First-principles data

Mg$_2$RhAl$_3$ (R$\bar{3}$m, no. 166)
functional: r²SCAN
energy above hull: 11 meV/atom
cohesive energy: 3.73 eV/atom
states at Fermi level: 0.29 per eV per atom
unenhanced Sommerfeld coefficient: 4.08 mJ/(mol K²)
density: 3.87 g/cm³

U$_2$Am$_3$O$_{10}$ (C2/m, no. 12)
functional: r2SCAN+U
energy above hull: 8 meV/atom
states at Fermi level: 0.44 per eV per atom
unenhanced Sommerfeld coefficient: 15.8 mJ/(mol K²)
density: 11.41 g/cm³
states at Fermi level with spin-orbit coupling: 0.50 per eV per atom